Simulation summary

| Compound | Space group | Case | Functional | Remark | Result |
|---|---|---|---|---|---|
| YO glass (atomic ratio Y:O = 40:60) | - | Al atom occupying an Y site, averaged over sites | r²SCAN | the same calculation in HSE06 failed its lab check; a learned potential made the glass | (+/0) CTL above the VBM 0.19 eV; (0/-) CTL above the VBM 3.99 eV |
| BaFePu2N4 | Cmcm | - | r²SCAN | - | number of 5f electrons per plutonium atom in filled states 5.0; barycentre of the filled part of the Pu 5f band referenced to the Fermi energy -1.47 eV; number of 2p electrons per nitrogen atom in filled states 4.0; barycentre of the filled part of the N 2p band referenced to the Fermi energy -3.12 eV |
| Ca3ZnMnO6 | R-3c | at 600 K | r²SCAN+U | - | third-order force as a percentage of the second-order force for classical thermal displacements 19; four-phonon share of heat-carrying phonon scattering in per cent 17; percentage of κ_lat carried by phonon coherences 41 |
| AgCdPS4 | I-4 | cell parameters taken from NaCdPS4 | GGA-PBEsol | doubtful | orientationally averaged effective hole mass (harmonic average) 0.996 m_0 |
| K2DyBiS4 | P2/m | - | HSE | 4f levels left out | calculated band-gap energy 2.85 eV |
| La2NiIr3 | R-3m | - | r²SCAN | - | perceptual lightness L* 79; a* value 4; yellowness (b*) 4; chroma C* 6 |
| L12 ZrRh3 | - | - | PET-MAD-S 1.6 (machine-learned potential) | - | softest optical mode frequency at q = 0 (negative if unstable) 158.7 cm-1 |
| BaIn2Al | Cmcm | - | r²SCAN | - | imaginary part of the interband dielectric function at 3 eV 17; imaginary part of the interband dielectric function at 5 eV 3.7 |
| inverse perovskite Sr3GeO | Pnma | Tm atom occupying a Sr lattice site, 4c (0.01, 0.25, 0.06) | r²SCAN+rVV10 with HSE06 band edges | further charges may be stable; 4f levels left out | (+/0) CTL above the VBM 0.73 eV; (+/0) CTL below the CBM 0.01 eV |
| diarsenic pentaselenide (As2Se5) | Fdd2 | - | r²SCAN+rVV10 | - | number of 4s electrons per arsenic atom in filled states 1.8; As 4s-band center vs. VBM (occupied states) -10.36 eV; number of 4p electrons per arsenic atom in filled states 2.9; number of 4p electrons per selenium atom in filled states 4.2; Se 4p-band center vs. VBM (occupied states) -2.67 eV |
| Cs4Pt | Cmcm | - | r²SCAN | the magnetic order is undecided | net spin moment 0.04 μB per atom |
| Hf2ZrAlC4 | Pmmm | - | GGA-PBEsol | - | atomic volume 11.9 Å3/atom |